Compound, Space group, Case, Method, 248 nm extinction ratio as a wire-grid polarizer [dB], 248 nm transmittance as a wire-grid polarizer [%]
La2NiSe2S2, I4/mmm, "gap: HSE06, wavelength: 248, period: 100, width: 30, height: 150", "Meep, on PBEsol", 36.2, 44